Computed values

With r2SCAN meta-GGA, we obtain for Cu3Au2Zn4 (space group C2/m) a convex hull distance ΔE_hull of 11 meV atom⁻¹, a crystal binding energy relative to isolated atoms of 2.86 eV/atom, a D(EF) of 0.27 per eV per atom, a bare Sommerfeld coefficient of 5.76 mJ/(mol K²), a crystal density of 11.31 g/cm^3 and a ΔHf (incl. SOC) of -0.158 eV/atom. With r2SCAN meta-GGA, we obtain for ScPt8 (space group I4/mmm) a convex hull distance ΔE_hull of 0.0 meV atom⁻¹, a crystal binding energy relative to isolated atoms of 6.01 eV/atom, a D(EF) of 1.04 per eV per atom, a bare Sommerfeld coefficient of 22.05 mJ/(mol K²), a crystal density of 19.13 g/cm^3 and a ΔHf (incl. SOC) of -0.497 eV/atom.